With r2SCAN+rVV10 with HSE06 band edges, we obtain for MoSi2N4 on Mo0.5W0.5S2 a barrier height for electrons going from the bottom layer to the top layer of 0.468 eV.
With r2SCAN, we obtain for ScHf$_2$CuAu$_2$Zn$_3$ [Amm2] a 11 component of the elastic stiffness tensor in Voigt notation of 128 GPa, a 12 component of the elastic stiffness tensor in Voigt notation of 124 GPa, a 13 component of the elastic stiffness tensor in Voigt notation of 124 GPa, a 22 component of the elastic stiffness tensor in Voigt notation of 186 GPa, a 23 component of the elastic stiffness tensor in Voigt notation of 89.6 GPa and a 33 component of the elastic stiffness tensor in Voigt notation of 193 GPa.
Calculations on P substituting for Si in Tb$_3$CuSiSe$_7$ [P6$_3$] with r2SCAN with HSE06 band edges yield a spectral width of the emission at T = 300 K (h⁺ capture, initial q = 0) of 0.35 eV.
Calculations on the lithium thorium tin selenide Li$_2$ThSnSe$_4$ [P2/m] (-1% biaxial strain in the (001) plane) with DD-r2SCANH yield a theoretical E$_{gap}$ of 1.5 eV.
Calculations on CaPtP2O7 [Imma] with r2SCAN yield an ε$_{inf}$ of 3.55, a vibrational part of the static dielectric constant of 5.80, an index of refraction (n) of 1.89, a Δn of 0.282, a R (below E$_g$) of 0.094 and an electronic polarizability of 15.3 Å³ per formula unit.
With r2SCAN+SOC, we obtain for the Ni-Pt-Cu compound Ni$_2$Pt$_5$Cu$_2$ [C2/m] an orbital magnetic moment of copper with spins along the b axis of -0.007 Bohr magnetons.
Calculations on the lithium chromium zirconium sulfide LiCrZrS$_4$ [Imma] with r2SCAN yield a Li–S nearest-neighbor distance of 2.39 Å, a Cr–S nearest-neighbor distance of 2.44 Å and a Zr–S nearest-neighbor distance of 2.56 Å.
Calculations on the Ti-V-Sn compound Ti$_6$VSn [Amm2] with r2SCAN yield a closest Ti–Ti contact distance of 2.75 Å, a Ti–Sn nearest-neighbor distance of 2.84 Å and a Ti–V nearest-neighbor distance of 2.84 Å.
With r2SCAN, we obtain for the Y-Mg-Ni compound Y$_3$MgNi [P2$_1$/m] a closest Ni–Ni contact distance of 2.56 Å, an Y–Ni nearest-neighbor distance of 2.67 Å and a closest Mg–Mg contact distance of 3.21 Å.
With HSE06+SOC, we obtain for the ZnSe/MgS$_{0.875}$Se$_{0.125}$ interface on a (001) ZnSe substrate a barrier height for electrons going from the first layer to the second layer of 0.524 eV, a barrier height for holes going from the first layer to the second layer of 1.387 eV, a theoretical bandgap of the first layer of 2.323 eV and a theoretical bandgap of the second layer of 4.234 eV.
With r2SCAN+rVV10, we obtain for ordered Ba$_{0.5}$Ca$_{2.5}$As$_2$ [C2/m] a theoretical E$_g$ (direct) of 1.10 eV.
With r2SCAN, we obtain for neutral Ru on the Nb site in Nb-Ru-Ir compound Nb$_2$RuIr$_9$ [P4/mmm] (48-atom cell) an average DOS within approximately ±0.4 eV of the Fermi level of 0.731 states/eV per atom.
Calculations on AgGeIrO$_6$ [C2/c] with r2SCAN yield a theoretical band gap with SOC of 0.00 eV.
Calculations on a cubic NaCl(100)/cubic SrMnO$_3$(100) junction with r2SCAN+rVV10 yield a separation work of 1.43 J/m2, a shortest interatomic distance across the interface of 2.40 Å and an interface dipole of -0.545 eV.
With r2SCAN, we obtain for the Mg-Co-In compound MgCo$_4$In$_6$ [I$\bar{4}$2m] an enthalpy of formation of 0.0 eV atom⁻¹.
With r2SCAN+rVV10 with HSE06 band edges, we obtain for a cubic GaSb(110)/cubic ScPtSb(110) stack a barrier height for holes going from the film to the substrate of -0.600 eV and a barrier height for electrons going from the substrate to the film of -0.762 eV.
Calculations on LaRuSnSi [P21/m] (on the lattice of LaRuGeSi) with LDA yield an average DOS within approximately ±0.2 eV of the Fermi level of 0.395 states/eV per atom.
Calculations on the sodium nickel vanadium fluoride Na$_2$NiVF$_7$ [Imma] with r2SCAN+U yield a 11 component of the elastic stiffness tensor in Voigt notation of 126 GPa, a 12 component of the elastic stiffness tensor in Voigt notation of 50.0 GPa, a 13 component of the elastic stiffness tensor in Voigt notation of 33.8 GPa, a 22 component of the elastic stiffness tensor in Voigt notation of 109 GPa, a 23 component of the elastic stiffness tensor in Voigt notation of 43.9 GPa and a 33 component of the elastic stiffness tensor in Voigt notation of 101 GPa.
Calculations on the Ta-W-Ti compound TaW$_2$Ti [Imm2] with HSE06 yield a lowest optical-branch frequency at the BZ center (negative for an imaginary mode) of 135.6 cm-1.
Calculations on Sb2TeSe2 [Pnma] with r2SCAN+rVV10 yield a mean atoms-in-molecules (AIM) basin volume for Sb of 24.7 Å³, a mean atoms-in-molecules (AIM) basin volume for Te of 43.4 Å³ and a mean atoms-in-molecules (AIM) basin volume for Se of 32.2 Å³.
With r2SCAN, we obtain for the yttrium technetium oxide Y$_6$TcO$_{12}$ [R$\bar{3}$] a mean atoms-in-molecules (AIM) basin volume for Y of 12.4 Å³, a mean atoms-in-molecules (AIM) basin volume for Tc of 9.2 Å³ and a mean atoms-in-molecules (AIM) basin volume for O of 14.3 Å³.
With optPBE-vdW, we obtain for the Nb-Cd compound NbCd$_3$ [Pm$\bar{3}$m] a lowest optical-branch frequency at the BZ center (negative for an imaginary mode) of 97.81 cm-1.
Calculations on amorphous lanthanum silicon strontium oxynitride (La$_{0.66}$Si$_{0.25}$Sr$_{0.09}$O$_{1.13}$N$_{0.3}$) with r2SCAN with HSE06's shift (remark: a learned potential made the glass) yield a theoretical optical band gap E$_g$ from the Tauc plot of 3.674 eV and an index of refraction at 633 nm of 2.056.
Calculations on the Pd-Cu-Sn compound Pd$_2$CuSn$_4$ [R$\bar{3}$m] (+3.6% shear strain between [0001] and [1-100]) with r2SCAN+SOC yield an average DOS within approximately ±0.2 eV of the Fermi level of 0.351 states/eV per atom.
With HSE06+SOC, we obtain for the Al$_{0.75}$Ga$_{0.25}$Sb/Zn$_{0.9375}$Mg$_{0.0625}$Se$_{0.1875}$Te$_{0.8125}$ interface on a (110) GaSb substrate a barrier height for holes going from the first layer to the second layer of 0.673 eV, a theoretical bandgap of the first layer of 1.339 eV and a theoretical bandgap of the second layer of 1.771 eV.
With EV93, we obtain for neutral La on the Mn site in La-Mn-Rh compound LaMn$_2$Rh$_3$ [P6/mmm] (36-atom cell) an average DOS within approximately ±0.4 eV of the Fermi level of 0.698 states/eV per atom, a spin polarization near the Fermi level of 15.09 %, a total magnetic moment per cell of 40.28 Bohr magnetons and a largest atomic spin magnetic moment of 3.457 Bohr magnetons.
With r2SCAN, we obtain for the Pd-Au compound PdAu [C2/m] a density of states at the Fermi energy including spin-orbit interaction of 0.56 per eV per atom.
Calculations on a C vacancy in Al$_4$CO$_4$ (aluminum tetraoxycarbide) [Cmc2$_1$] with r2SCAN with HSE06 band edges (remark: further charges may be stable) yield a (+2/+1) CTL above the VBM of 2.32 eV, a (+2/+1) CTL below the CBM of 2.87 eV, a (+1/0) CTL above the VBM of 3.21 eV, a (+1/0) CTL below the CBM of 1.97 eV, a (0/-1) CTL above the VBM of 4.38 eV and a (0/-1) CTL below the CBM of 0.80 eV.
Calculations on Al$_2$CS [I$\bar{4}$2d] with HSE06 yield a theoretical E$_g$ (direct) of 2.51 eV.
With r2SCAN, we obtain for a neutral As vacancy in a sheet of SiAsS (36-atom cell) a total magnetic moment per cell of 1 Bohr magnetons and a largest atomic spin magnetic moment of 0.085 Bohr magnetons.
With r2SCAN+SOC, we obtain for n-type conduction in Ag$_3$SbS$_4$ [Pmn2$_1$] (remark: The undoped crystal's own electrons and holes change the coefficient by 10 μV/K or more up to 10¹⁸ per cm³ at 900 K, and the second set's often at heavier doping and lower temperature too. Those values hang on the gap, and on giving electrons and holes the same relaxation time. r2SCAN usually makes a gap too narrow. HSE06 gives these bands a gap of 1.20 eV) a (PF/τ)_max (300 K) of 1.3 ×10¹⁰ W/(m K² s), a (PF/τ)_max (600 K) of 3.6 ×10¹⁰ W/(m K² s) and a (PF/τ)_max (900 K) of 6.4 ×10¹⁰ W/(m K² s).
Calculations on the rubidium copper molybdenum bromide RbCuMoBr$_6$ [C2] with r2SCAN+U+rVV10 yield a b-axis electron effective mass of 4.4 m0.